First-principles data

DFT (r2SCAN) gives ordered Zr0.5Ti0.5Ga3 (P4/mmm) an average interband contribution to Im(ε) in the 800–2500 nm range of 35.

DFT (r2SCAN) gives ZrNiAuAl (P-6m2) an average interband contribution to Im(ε) in the 800–2500 nm range of 23.

DFT (r2SCAN) gives Mg2NiSn (P63/mmc) an average interband contribution to Im(ε) in the 800–2500 nm range of 16.

DFT (r2SCAN) predicts that TiRh4Zn2Ge (P4/mmm) has an average interband contribution to Im(ε) in the 800–2500 nm range of 20.

DFT (r2SCAN) predicts that Sr3RhC4 (C2/m) has an average interband contribution to Im(ε) in the 800–2500 nm range of 5.9.

DFT (r2SCAN) gives PtAu2Zn3 (P4/mmm) an average interband contribution to Im(ε) in the 800–2500 nm range of 32.

DFT (r2SCAN) predicts that TiMo4Al (C2/m) has an average interband contribution to Im(ε) in the 800–2500 nm range of 42.

r2SCAN+rVV10 predicts that BaPtBiAs (Cmcm) has an average interband contribution to Im(ε) in the 800–2500 nm range of 28.

DFT (r2SCAN) predicts that Sc2Zr2CBi2 (I4/mmm) has an average interband contribution to Im(ε) in the 800–2500 nm range of 27.

DFT (r2SCAN) predicts that Ta4MoCr (P4/mmm) has an average interband contribution to Im(ε) in the 800–2500 nm range of 34.

DFT (r2SCAN) predicts that SrPtP2 (Cmcm) has an average interband contribution to Im(ε) in the 800–2500 nm range of 5.5.

DFT (r2SCAN) gives Y4Pt3Si (Pmm2) an average interband contribution to Im(ε) in the 800–2500 nm range of 30.

DFT (r2SCAN) gives Ca2ZnAl3 (Cm) an average interband contribution to Im(ε) in the 800–2500 nm range of 25.

DFT (r2SCAN) predicts that Y3ScMg4 (P4/mmm) has an average interband contribution to Im(ε) in the 800–2500 nm range of 21.

r2SCAN+rVV10 predicts that Ca2La4Sb3O2 (I4/mmm) has an average interband contribution to Im(ε) in the 800–2500 nm range of 12.

r2SCAN+rVV10 predicts that La4BiTe2Se (P2/m) has an average interband contribution to Im(ε) in the 800–2500 nm range of 12.

DFT (r2SCAN) gives Ba2AgAl4Si3 (P-4m2) an average interband contribution to Im(ε) in the 800–2500 nm range of 31.

DFT (r2SCAN) gives Au6Zn (R-3m) an average interband contribution to Im(ε) in the 800–2500 nm range of 6.8.

DFT (r2SCAN) predicts that Sc3Ni4Sn4 (Immm) has an average interband contribution to Im(ε) in the 800–2500 nm range of 32.

DFT (r2SCAN) predicts that Pd4AuIn (C2/m) has an average interband contribution to Im(ε) in the 800–2500 nm range of 25.

DFT (r2SCAN) predicts that TiRhPtAu (I-4m2) has an average interband contribution to Im(ε) in the 800–2500 nm range of 32.

DFT (r2SCAN) predicts that Ti8AlC4 (I4/m) has an average interband contribution to Im(ε) in the 800–2500 nm range of 28.

DFT (r2SCAN) gives Ti4Bi2P (I4/mcm) an average interband contribution to Im(ε) in the 800–2500 nm range of 29.

DFT (r2SCAN) gives ScTiGa2 (P4/mmm) an average interband contribution to Im(ε) in the 800–2500 nm range of 23.

DFT (r2SCAN) predicts that Hf2MoAg (P4/mmm) has an average interband contribution to Im(ε) in the 800–2500 nm range of 28.

DFT (r2SCAN) gives Nb4BSe5 (C2/m) an average interband contribution to Im(ε) in the 800–2500 nm range of 12.

DFT (r2SCAN) gives TmCoGa5 (P4/mmm) an average interband contribution to Im(ε) in the 800–2500 nm range of 29.

DFT (r2SCAN) gives VRhZn (P4/nmm) an average interband contribution to Im(ε) in the 800–2500 nm range of 45.

DFT (r2SCAN) gives Ba3Pt3Ga8 (Immm) an average interband contribution to Im(ε) in the 800–2500 nm range of 26.

r2SCAN+rVV10 predicts that Cu3InTe4 (P-4m2) has an average interband contribution to Im(ε) in the 800–2500 nm range of 15.

DFT (r2SCAN) gives Hf3Zr2Mn (Cmmm) an average interband contribution to Im(ε) in the 800–2500 nm range of 42.

DFT (r2SCAN) gives YHgTl (P-3m1) an average interband contribution to Im(ε) in the 800–2500 nm range of 30.